Computed values

Al₂SSe₂ in #109
functional: PET-OMat-S (machine-learned potential)
bulk modulus B0: 27 GPa

rock-salt BaO in Fm-3m
functional: TASK
theoretical smallest vertical gap minus fundamental gap at the TASK level: 0.00 eV

BiCs₂F₆ in #225
functional: PBEsol
speed of sound (longitudinal, polycrystalline): 2.006 km s⁻¹
aggregate shear-wave velocity VS: 0.995 km s⁻¹
elastic Debye temperature θD: 118.3 K

IrNi₂ZnO₆ in #146
functional: r²SCAN+U and HSE06
highest polar longitudinal optical phonon frequency: 688 cm^-1